GaInSSe₂ (space group Cc, #9), -0.5% isotropic strain within the (010) plane by r²SCAN → strain energy 0.289 meV per atom, average of the two in-plane principal stresses (tension taken as positive) -0.354 GPa
W-Pd-Pt compound WPdPt (space group Cmcm, #63), +3.6% isotropic strain within the (100) plane by PET-MAD-S 1.6 (machine-learned potential) → strain energy 58.02 meV per atom, average of the two in-plane principal stresses (tension taken as positive) 16.12 GPa
Lu-Mo compound LuMo₅ (space group P4/mmm, #123), uniaxial [100] strain of -0.5% by PET-OMAD-S (machine-learned potential) → strain energy 0.312 meV per atom, σ (uniaxial, tension positive) -1.232 GPa
hexagonal ZnS, [11̄00], [0001] shear strain component = +6.75% by GGA-PBEsol → strain energy 7.759 meV per atom, τ 1.906 GPa